Calculations on antifluorite rubidium telluride with WC yield an effective mass of electrons of 0.30 m₀.
Calculations on hexagonal lanthana (pressure: 2 GPa) with PBEsol yield a G_Hill of 47.33 GPa, a Young's modulus E in the Hill approximation of 126.8 GPa, an elastic stiffness c11 of 228.3 GPa, an elastic stiffness c12 of 139.9 GPa and an elastic stiffness c13 of 94.67 GPa.
With PET-OMat-S (machine-learned potential), we obtain for TaScS2 (P-6m2) a lowest optical-branch frequency at the BZ center (negative for an imaginary mode) of -58.23 cm⁻¹.
Calculations on hexagonal palladium monotelluride with r2SCAN yield a N(E) within ~0.2 eV of EF of 0.491 states/eV per atom, a mean magnitude of the group velocity on the Fermi surface of 5.917 10⁵ m/s, a ħω_p (directional average) of 5.634 eV, a Drude ħω_p (ab-plane component) of 5.088 eV, an intraband plasma frequency ωp (E ∥ c) of 6.592 eV and a bulk resistivity × MFP, directional mean of 10.45 10⁻¹⁶ Ω m².